K3Zn2F7 (space group I4/mmm)
functional: r2SCAN+rVV10
net magnetic moment μ: 0.00 μB/atom

K2MoO6Te (space group R3m, no. 160)
functional: r2SCAN, static, by perturbation theory
static powder d_eff: 13.10 pm/V
largest static nonlinear optical coefficient d for parallel polarisations: 17.20 pm/V